DFT results

GGA-PBE run on SnGe3 (R3m, rhombohedral) finished: volume of the conventional unit cell (hexagonal axes) = 323.6 Å³, number of formula units Z = 3, volume per atom = 26.97 Å³
HSE06+D3 run on AgCuAl2Te4 (I-4, tetragonal) finished: volume of the unit cell (Z = 2) = 443.5 Å³
rev-vdW-DF2 run on WO2 (P63/mmc) finished: cell volume V (6 atoms) = 69.72 Å³, volume per atom = 11.62 Å³
r2SCAN+rVV10 run on bismuth disulfide (C2/m, monoclinic) finished: volume of the conventional unit cell = 289.1 Å³, number of formula units Z = 4, volume per atom = 24.09 Å³
PET-MAD-S 1.6 (machine-learned potential) run on K3Na3As2PH3 (R3) finished: volume of the conventional unit cell (hexagonal axes) = 851.3 Å³, number of formula units Z = 3, volume per atom = 23.65 Å³
PBE+D3(BJ) run on tin tetrachloride (I4/mmm, tetragonal) finished: cell volume V = 270.4 Å³, number of atoms in the cell = 10, volume per atom = 27.04 Å³
PET-OMAD-S (machine-learned potential) run on BaScIr6Si4 (P6/mmm, hexagonal) finished: unit-cell volume (12 atoms) = 195.9 Å³
r2SCAN meta-GGA run on TiTaWPt (F-43m, cubic) finished: unit-cell volume (16 atoms) = 258.0 Å³, volume per atom = 16.12 Å³
r2SCAN+rVV10 run on hexagonal GST124 finished: unit cell volume (hexagonal axes, 21 atoms) = 654.8 Å³, volume per atom = 31.18 Å³
GGA-PBE run on NbIr3 (Pm-3m) finished: unit cell volume = 60.31 Å³, number of formula units Z = 1
GGA-PBEsol run on Pb2ZrNbO6 (Fm-3m, cubic) finished: unit-cell volume = 547.7 Å³, number of formula units Z = 4, volume per atom = 13.69 Å³
EAM (force field) run on Cu8AgAu (P2/m) finished: volume of the unit cell (10 atoms) = 132.1 Å³, volume per atom = 13.21 Å³